First-principles data

With hybrid DFT (HSE06), we obtain for orthorhombic MoCrO4 (Cmmm) a maximum local magnetic moment of 2.42 μB, a μ_0M_s of 0.00 T and an energy of the lowest non-ferromagnetic order relative to the ferromagnetic state of -34 meV per magnetic atom.